With r2SCAN, we obtain for MnNi5Al4 [P4/mmm, tetragonal] a bulk modulus K of 171 GPa.

With r2SCAN, we obtain for Ba2InSi [Amm2, orthorhombic] an average Bader volume per Ba atom of 33.3 Å³, an average Bader volume per In atom of 43.2 Å³ and an average Bader volume per Si atom of 37.9 Å³.

With r2SCAN, we obtain for Ag3Zn2 [C2/m, monoclinic] an ωp of 8.56 eV, a root-mean-square Fermi velocity of 13.8 ×10⁵ m/s, a ρλ of 9.56 ×10⁻¹⁶ Ω m², a lowest free-carrier plasma energy of 7.68 eV, a Drude plasma energy (maximum over directions) of 9.36 eV and a resistivity–mean free path product along the best axis of 8.40 ×10⁻¹⁶ Ω m².

With r2SCAN, we obtain for Sc4RuRh3 [I4/mmm, tetragonal] an electric field gradient Vzz at Sc of 0.14 ×10²¹ V/m², an EFG asymmetry parameter η at the Sc site of 0.72, an absolute value of eQV_zz/h at the scandium nucleus of 0.763 MHz, a highest NQR transition frequency for Sc of 0.154 MHz, an electric field gradient Vzz at Ru of 0.42 ×10²¹ V/m² and an EFG asymmetry parameter η at the Ru site of 0.00.

Calculations on CaAg2GaAl [Imm2] with r2SCAN yield a bulk resistivity times mean free path along the axis where the product is largest of 11.7 ×10⁻¹⁶ Ω m².

Calculations on cesium monouranate [I4/mmm, tetragonal] with HSE06 yield a calculated min. direct gap of 3.80 eV.

Calculations on TiMnAl [P3m1] with r2SCAN yield a D_calc of 4.73 g cm⁻³, an E_compound − E_competing phases of 45 meV per atom, an energy of cohesion of 4.15 eV atom⁻¹ and a D(EF) of 0.27 per eV per atom.

With r²SCAN+rVV10, we obtain for Ca3PbCl8 [R-3m, rhombohedral] an electric field gradient Vzz at Ca of 1.73 ×10²¹ V/m², an EFG asymmetry parameter η at the Ca site of 0.16, an absolute value of eQV_zz/h at the calcium nucleus of 1.71 MHz, a highest NQR transition frequency for Ca of 0.365 MHz, an electric field gradient Vzz at Pb of 12.6 ×10²¹ V/m² and an EFG asymmetry parameter η at the Pb site of 0.00.

With HSE06, we obtain for rubidium polyphosphate [Pnma, orthorhombic] a calculated min. direct gap of 6.70 eV and a calculated E_gap with SO coupling of 6.70 eV.

Calculations on Ir2RhS8 [P-1, triclinic] with PBEsol yield a N(E) within ~0.4 eV of EF of 0.353 states/eV per atom.

With SCAN+rVV10, we obtain for V3MoAl2C2 [P3m1, trigonal] a calculated band gap Eg of 0.00 eV.

Calculations on Be on B's site in Ca3SbBO3 [P63/mmc] (in the growth that favours it most) with r²SCAN with HSE06 band edges (remark: further charges may be stable) yield a formation energy (EF = Eg/2) of 0.46 eV.

With HSE06, we obtain for a (100)-oriented Sc3Zn7Ga2 surface [C2/m, monoclinic] (8.5 Å slab) a WF of 3.70 eV.

With r²SCAN+rVV10, we obtain for 2H-VS2 [P63/mmc] a magnetization M of 0.00 μB per atom.

With r2SCAN, we obtain for a F–Al defect pair (F_O–Al_Ge) in alpha-quartz germanium oxide (remark: Al_Ge–F_O(-2) is lower with its parts further apart) a trap level Et − Ev (2-/0) of 4.48 eV.

With r2SCAN, we obtain for Ta4Nb2Mo [P-1, triclinic] a Ta 5d PDOS at EF (states/eV/Ta atom) of 1.01, a Nb 4d PDOS at EF (states/eV/Nb atom) of 0.92 and a Mo 4d PDOS at EF (states/eV/Mo atom) of 0.61.

Calculations on Ti2Ge5C7 [R3m, rhombohedral] with PBEsol yield a lowest Γ-point phonon frequency excluding acoustic modes (imaginary reported as negative) of 52.11 cm^-1, an orientationally averaged electronic relative permittivity εr,∞ of 11.10 and a directionally averaged long-wavelength refractive index of 3.331.

Calculations on the WSi2N4/BiITe vdW heterojunction with r²SCAN+rVV10 with HSE06 band edges yield a ΔEc (top layer relative to the bottom layer) of 1.63 eV.

Calculations on a ZnSnP2(100) [I-42d]/Si3Ge(110) [P-4m2] [diamond structure (100)] junction, lattice match 2 with r²SCAN+rVV10 yield a shortest cross-interface distance d_min of 2.28 Å.

Calculations on a Li-on-Zn substitution (Li_Zn) in Zn3In2Se6 [R3, rhombohedral] with r²SCAN+rVV10 with HSE06 band edges (remark: further charges may be stable) yield a photoluminescence linewidth at 300 K for recombination of a conduction-band electron with the defect in charge state 0 of 0.35 eV.

With r2SCAN, we obtain for Ti2ZnN [Cmcm, orthorhombic] an absolute value of eQV_zz/h at the nitrogen nucleus of 0.174 MHz and a highest NQR transition frequency for N of 0.152 MHz.

With r2SCAN, we obtain for SrS2O7 [P-1] a ΔEf of -1.92 eV atom⁻¹.

Calculations on Mn3CoB4 [Amm2, orthorhombic] with r2SCAN yield a D_calc of 6.70 g cm⁻³, an E_compound − E_competing phases of 33 meV per atom, an energy of cohesion of 5.29 eV atom⁻¹ and a D(EF) of 0.43 per eV per atom.

With r²SCAN+U, we obtain for MnV2O5 [Cmcm] a bulk modulus K of 166 GPa.

Calculations on In2Ga3As4Sb [R3m, rhombohedral] ((0001) biaxial strain, ε = +1%) with r2SCAN yield a strain-induced change in total energy of 2.006 meV per atom and an average in-plane stress (tensile positive) of 1.208 GPa.

With r2SCAN, we obtain for La3BiO7 [Cmcm, orthorhombic] (at a temperature of 300 K) a third- to second-order force ratio F3/F2 in percent at classical thermal displacements of 15, a percent 4-phonon contribution to τ⁻¹ of heat-carrying phonons of 15 and a percentage of κ_lat carried by phonon coherences of 14.

With r²SCAN+rVV10, we obtain for a (011)-oriented BaAu2SnS4 surface [C2221, orthorhombic] (AuS2 termination above 2 S) a scalar surface stress ½ Tr f (positive if tensile) of 0.9 N/m.

Calculations on a dilute B-on-Ge substitution (B_Ge) in L12 Ni3Ge with r2SCAN yield a heat of solution ΔH_sol at the solubility limit of 1.84 eV and a volume change ΔV of -6.5 Å³ per solute atom.

Calculations on Sc2TiCoPd8 [P4/mmm, tetragonal] (double counting: fixed, bands: r2scan, kelvin: 600) with r²SCAN+DMFT at 600 K with a fixed double counting, paramagnetic yield an energy gap from paramagnetic DMFT of 0.0 eV.

Calculations on a neutral Al vacancy defect (v_Al) (8-fold site) in PtCu2Al2 [P3m1, trigonal] (pure-element reservoirs, 30-atom supercell) with r²SCAN-L (remark: doubtful: it includes the strain energy of another functional's geometry) yield a defect formation energy of 1.73 eV.

Measurements on ZnS (phase not stated) find a thermal conductivity of 27 W/(m K) (polycrystal, CVD, multispectral grade). Measurements on ZnS (wurtzite, P63mc) find a thermal conductivity of 27 W/(m K) (in the basal plane). With r2SCAN, we obtain for 6H-zinc(II) sulfide [P63mc, hexagonal] (at a temperature of 300 K) a lattice contribution to the thermal conductivity parallel to a of 32 W/m·K, a lattice thermal conductivity along [010] of 32 W/m·K and a lattice part of the thermal conductivity along c of 28 W/m·K.

Experiment gives unstrained SiSe2 (phase not stated) a band gap of 2.4 eV. Calculations on silicon(IV) selenide [P-3m1, trigonal] (-2% uniaxial deformation along [11-20]) with SCAN0 yield a calculated band gap Eg of 1.83 eV.